Simulation summary

* CuGaOTe (space group P3m1): MACE-MPA-0 (machine-learned potential) cell volume V 77.30 Å³, number of atoms in the cell 4
* In₃As₂P (space group No. 119): r²SCAN+rVV10 cell volume V 326.5 Å³, number of atoms in the cell 12
* β-tin Ge: PBE cell volume V 77.04 Å³, number of atoms in the cell 4
* Mg₃Y₃IrSi₂ (space group No. 189): PBEsol cell volume V (Z = 1) 186.0 Å³, volume per atom 20.67 Å³
* HfTaSi₂O₇ (space group No. 5): CHGNet 0.3.0 (machine-learned potential) cell volume V 262.6 Å³, number of formula units Z 2, volume per atom 11.94 Å³
* KZn2F6 (space group P-31m): r2SCAN cell volume V 136.7 Å³, number of formula units Z 1, volume per atom 15.19 Å³
* MgTa₂Se₄ (space group No. 58): PET-MAD-S 1.6+D3(BJ) (machine-learned potential) cell volume V 282.4 Å³, number of atoms in the cell 14
* TaNb₂WCo₈ (space group No. 156): MACE-MPA-0 (machine-learned potential) cell volume V (Z = 1) 151.8 Å³
* ordered Sn₀.₈₇₅Ge₀.₁₂₅ (space group No. 121): LDA cell volume V 402.0 Å³, number of atoms in the cell 16
* orthorhombic NiSi (space group No. 62): PBEsol cell volume V (Z = 4) 94.40 Å³, volume per atom 11.80 Å³
* ZrTi₃Si₃Ge (space group No. 6): PBEsol cell volume V (8 atoms) 124.2 Å³
* Ba₂PbS₃ (space group No. 164): r²SCAN+D3(BJ) cell volume V (Z = 1) 182.4 Å³
* LaIr₂Al₃ (space group No. 63): PBEsol cell volume V (Z = 4) 435.1 Å³, volume per atom 18.13 Å³
* In₄P₂AsSb (space group No. 6): PET-OMAD-S (machine-learned potential) cell volume V 226.2 Å³, number of formula units Z 1
* In₂Sc₃P₂N₃ (space group No. 12): r²SCAN+D3(BJ) cell volume V 304.8 Å³, number of formula units Z 2
* Sc₃O₅ (space group No. 15): r2SCAN cell volume V (64 atoms) 724.5 Å³